Calculated properties

With r2SCAN meta-GGA, we obtain for Cu3Nb2O8 (space group P-1) a vibrational entropy (50 K) of 16 J/(mol K), a vibrational entropy (100 K) of 61 J/(mol K), a vibrational entropy (200 K) of 166 J/(mol K), a vibrational entropy (298 K) of 256 J/(mol K), a vibrational entropy (600 K) of 451 J/(mol K) and a vibrational entropy (1000 K) of 610 J/(mol K).

With r2SCAN meta-GGA, we obtain for CaZr(AsO4)2 (space group I-4m2) a vibrational entropy (50 K) of 10 J/(mol K), a vibrational entropy (100 K) of 47 J/(mol K), a vibrational entropy (200 K) of 137 J/(mol K), a vibrational entropy (298 K) of 215 J/(mol K), a vibrational entropy (600 K) of 388 J/(mol K) and a vibrational entropy (1000 K) of 530 J/(mol K).